According to r2SCAN, chalcopyrite CdSiAs2 has an electronic contribution to the dielectric constant from r2SCAN of 11.38. In the lab, it shows an electronic permittivity of 11.6 (in the basal plane).
At the r2SCAN level, LiBeAl3Si33C36 in Cm shows an electronic contribution to the dielectric constant from r2SCAN of 6.68.
At the r2SCAN level, MgBe2Se3 in Cc shows an electronic contribution to the dielectric constant from r2SCAN of 5.16.
At the r2SCAN level, LuHf2ZrN5 in Cm shows an electronic contribution to the dielectric constant from r2SCAN of 7.42.